First-principles data

crystal	symmetry	system	theory	remark	result
LaSn3S6	P21/m	-	r2SCAN+rVV10	-	atomic volume 23.9 Å^3/atom
Co2CrO24P6Ti3	R3	-	r2SCAN+U	-	cobalt 3d occupation number per atom 7.1; normalized first moment of the occupied Co 3d projected density of states about the VBM -5.06 eV; chromium 3d occupation number per atom 4.0; normalized first moment of the occupied Cr 3d projected density of states about the VBM -4.14 eV; titanium 3d occupation number per atom 1.9; normalized first moment of the occupied Ti 3d projected density of states about the VBM -5.78 eV
Sr2Mg17H	C2	no spin	r²SCAN	-	calculated VBM–CBM gap 0.00 eV
Ba8PdRh3	R-3m	-	r2SCAN+rVV10	-	Ba 5d projected DOS at the Fermi level (states/eV per Ba atom) 0.68; Rh 4d projected DOS at the Fermi level (states/eV per Rh atom) 0.15; Pd 4d projected DOS at the Fermi level (states/eV per Pd atom) 0.045
Ga4MnSe8Zn	C2	-	r2SCAN+rVV10	-	ω_max 273 cm^-1; highest longitudinal-optic mode frequency at the Brillouin zone centre 271 cm^-1; phonon band centre 161 cm^-1; Debye temperature from the first moment of the phonon density of states 308 K; maximum phonon gap width Δω_max 0 cm^-1; zero-point energy (ZPE) 29.9 meV per atom
KLi3Pa2S6	C2/m	-	r2SCAN shifted to the HSE06 gap	-	long-wavelength refractive index 2.16; high-frequency dielectric constant ε∞ 4.66; 589 nm refractive index 2.63; optical birefringence (λ → ∞) 0.178; refractive-index anisotropy at 589 nm 0.883; direct optical absorption onset E_onset at 1 μm⁻¹ 2.05 eV
TiCoGe	P63mc	(10-10) surface, 13.7 Å film	r²SCAN	-	calculated VBM–CBM gap 0.00 eV
clinoenstatite-type magnesium metagermanate	-	germanium-on-magnesium antisite defect, site 4e at 0 0.09 0.25, in the growth that favours it most	r2SCAN with HSE06 band edges	further charges may be stable	ΔEf(q = +2) with the Fermi energy at the VBM -4.47 eV; ΔEf(q = +1) with the Fermi energy at the VBM -0.98 eV; ΔEf(q = 0) with the Fermi energy at the VBM 2.25 eV
CdMgSe2	Cm	-	r2SCAN+rVV10 and r2SCAN	-	stiffness matrix element C11 82.2 GPa; stiffness matrix element C12 35.1 GPa; stiffness matrix element C13 39.6 GPa; stiffness matrix element C22 78.9 GPa; stiffness matrix element C23 44.0 GPa; stiffness matrix element C33 72.0 GPa
CaRuSi2	P21/m	-	r²SCAN	-	B0 116 GPa
Cu3GeO4	I-42m	-	r²SCAN	-	TC 95 K; mean-field ordering temperature 110 K; Curie-Weiss temperature θCW 110 K; total magnon bandwidth W_mag 70 meV
CaGa2S2Se2	Cccm	-	r²SCAN	-	ω_max 381 cm^-1; phonon band centre 180 cm^-1; Debye temperature from the first moment of the phonon density of states 346 K; maximum phonon gap width Δω_max 0 cm^-1; zero-point energy (ZPE) 33.5 meV per atom; isochoric specific heat capacity (298 K) 0.403 J/g·K
Ni2RhSe6	C2/m	-	r2SCAN+rVV10	metallic, and in good metals electrons carry most of the heat	B/G 2.10; longitudinal sound velocity vL 3.86 km s⁻¹; transverse elastic wave velocity vt 2.08 km s⁻¹; average speed of sound 2.32 km s⁻¹; TD 262 K; κ_min 0.64 W/m·K
AuSb2Te	R-3m	-	r2SCAN+rVV10	-	ρλ product along the least favorable axis 8.99 ×10⁻¹⁶ Ω m²
BS3Tl	P2_1/c	at 300 K	r²SCAN	-	phonon thermal conductivity in the a direction inside one 100 nm grain 0.34 W/m·K; lattice thermal conductivity along the b axis within a single 100 nm grain 0.19 W/m·K; κL ∥ c (within one 100 nm grain) 1.1 W/m·K
RhZn2Zr3	P4/mmm	-	r²SCAN	-	Drude plasma frequency 3.38 eV; root-mean-square Fermi velocity 4.13 ×10⁵ m/s; ρ0 × λ 18.5 ×10⁻¹⁶ Ω m²; smallest principal plasma frequency 2.83 eV; plasma frequency along the direction where it is highest 3.63 eV; ρ × λ (best axis) 16.4 ×10⁻¹⁶ Ω m²
K2Te3	Pnma	F on Te's site, site 4c at 0.24 0.25 0.79, in the growth that favours it most	r2SCAN+rVV10 with HSE06 band edges	-	ΔEf(q = +1) with the Fermi energy at the VBM 1.17 eV; ΔEf(q = 0) with the Fermi energy at the VBM 1.46 eV; ΔEf(q = -1) with the Fermi energy at the VBM 2.03 eV; ΔEf(q = -2) with the Fermi energy at the VBM 3.42 eV; ΔEf(q = -3) with the Fermi energy at the VBM 4.84 eV
AgCu5Y6	Cmmm	-	r²SCAN	-	atomic volume 21.3 Å^3/atom
Br6CsPuY	P-31c	-	r2SCAN+U	-	net spin moment 0.67 Bohr magnetons per atom
Fm-3m BaF2(111) on I41/a AgTcO4(001)	-	-	r2SCAN+rVV10 with HSE06 band edges	-	valence band discontinuity ΔEv (positive if higher in the film) -1.87 eV; conduction band discontinuity ΔEc (positive if higher in the film) 4.45 eV
Ca3LaZn8	P3m1	-	r²SCAN	-	mean Ca Bader volume 14.6 Å^3; mean La Bader volume 24.1 Å^3; mean Zn Bader volume 21.4 Å^3
BaSrMg2In2	P-3m1	-	r²SCAN	-	width of the energy range where the principal components of Re ε differ in sign 0.00 eV; absorptive part ε2 of the interband dielectric function averaged from 800 to 2500 nm 28
CaGeO3 wollastonite	P-1	Sb on Ge's site, site 2i at 0.23 0.11 0.32	HSE	-	no-phonon line energy for hole trapping by the defect in charge state 0 3.26 eV; Franck–Condon relaxation energy on hole trapping by the 0 charge state 1.87 eV; mean energy of the phonons coupled to hole capture by a centre of charge 0 52 meV; lower bound on the electron–phonon coupling strength (Huang–Rhys S) for hole capture at defect charge 0 36.1; classical NMP hole-capture barrier (initial charge state 0) 0.26 eV; Eem (radiative h⁺ capture, initial charge 0) 1.40 eV
Ca6Pd2Si	P-62m	-	r²SCAN	-	Drude plasma frequency 2.72 eV; root-mean-square Fermi velocity 3.58 ×10⁵ m/s; ρ0 × λ 26.0 ×10⁻¹⁶ Ω m²; smallest principal plasma frequency 2.42 eV; plasma frequency along the direction where it is highest 3.23 eV; ρ × λ (best axis) 20.1 ×10⁻¹⁶ Ω m²
Nb2Ta	C2/m	-	GGA-PBEsol	doubtful: it relaxed to a cell whose proportions differ from the given one's by over 8%	lowest Γ-point phonon frequency excluding acoustic modes (imaginary reported as negative) 152.7 cm^-1
Mg3Al14O24	Cm	holes	HSE06 + spin-orbit coupling	The holes are so heavy that they may hop rather than move in bands, which the calculation assumes	absolute Seebeck coefficient S(T = 300 K) at doping level N = 1e+18 cm⁻³ 724 μV K⁻¹; absolute Seebeck coefficient S(T = 300 K) at doping level N = 1e+19 cm⁻³ 526 μV K⁻¹; absolute Seebeck coefficient S(T = 300 K) at doping level N = 1e+20 cm⁻³ 327 μV K⁻¹; absolute Seebeck coefficient S(T = 300 K) at doping level N = 1e+21 cm⁻³ 123 μV K⁻¹
Ca2Pt3Si4V	P-4m2	-	r²SCAN	-	average net Bader charge per Ca atom 1.42 e; average net Bader charge per V atom 0.91 e; average net Bader charge per Pt atom -1.93 e; average net Bader charge per Si atom 0.51 e
S2Sc3Se(011) surface	Immm	Sc-terminated, with S, Sc and S beneath and, on the other side, Se-terminated, with Sc beneath	r²SCAN	-	surface energy averaged over both terminations 0.94 J m-2; half the trace of the mean surface stress tensor (tensile positive) 1.2 N/m
HoS (100) grown on GaAs (110)	-	-	r2SCAN+rVV10	-	minimum distance across the interface d_min 2.87 Å; interface dipole -2.38 eV
Ba2C3FLaO9	P2_1/m	-	r²SCAN	-	convex hull distance ΔE_hull 0.0 meV per atom; energy of cohesion 6.22 eV per atom; theoretical density 4.66 g cm⁻³
NOSe2Tb3	C2/m	erbium dopant on a terbium site, site 4i at 0.39 0 0.06	r2SCAN with HSE06 band edges	-	unpaired electron count excluding 4f shells at charge +1 1; unpaired electron count excluding 4f shells at charge 0 0.00
cubic scandium oxide	-	interstitial molybdenum	DD-RSH-CAM	further charges may be stable	(2+/3+) CTL above the VBM 3.86 eV; (2+/3+) CTL below the CBM 3.42 eV; (+/2+) CTL above the VBM 4.01 eV; (+/2+) CTL below the CBM 3.28 eV; (0/+) CTL above the VBM 5.34 eV; (0/+) CTL below the CBM 1.94 eV